{"formula": "NbAlO₃", "sg": "P6̄2m, hexagonal", "xc": "r2SCAN", "unit cell volume (Z = 6) [Å³]": 315.0}
{"formula": "Sn₃Pt₄SiS₄", "sg": "P1, triclinic", "xc": "OFR2", "volume of the unit cell [Å³]": 222.2, "number of atoms in the cell": 12}
{"formula": "CuAu-ordered InGaP₂", "xc": "PET-OMAD-S (machine-learned potential)", "cell volume [Å³]": 90.69, "number of formula units Z": 1}
{"formula": "ZnTeO₃ (zinc tellurite)", "sg": "Pnma, orthorhombic", "xc": "r2SCAN", "volume of the conventional unit cell (20 atoms) [Å³]": 244.9}